hexagonal ZnTe (P6₃mc, No. 186) by PBEsol -> elastic Debye temperature 222.8 K; vs measured: ZnTe (F-43m): Debye temperature = 220 K
WTiGe₂Si₂ (P4mm, No. 99) by LDA -> volume 14.2 Å³/atom
MnB₂O₄ (C2/c, No. 15), double counting: following, kelvin: 600 by PBEsol+DMFT at 600 K, paramagnetic -> gap of the paramagnet by DMFT 5.8 eV, paramagnet's largest lasting local moment along one axis by DMFT 4.9 μB, largest instantaneous local moment along one axis by DMFT 4.89 μB
Cs₂CuHCl₆ (P4₂/mnm, No. 136) by HSE06 -> calculated least direct gap 1.92 eV
VS₂ (P3̄m1, No. 164), two-dimensional structure, 1 layer thick by PBE+D3(BJ) -> cleavage energy 0.62 J/m2
YBiTe3 (R3m) by r2SCAN+rVV10 -> density 6.55 g/cm³, energy above competing phases 26 meV/atom, cohesive energy 3.83 eV/atom; vs measured: YBiTe3 (Bi2Te2S type, R-3m): density = 6.78 g/cm³ (directly measured density)
WSSe, sheet, -1.6% biaxial strain in its plane by CHGNet 0.3.0 (machine-learned potential) -> lowest optical phonon at the zone centre (negative if imaginary) 155.7 cm⁻¹
Mg₃WN₄ (Cmcm, No. 63) by r2SCAN -> net moment 0.00 μB/atom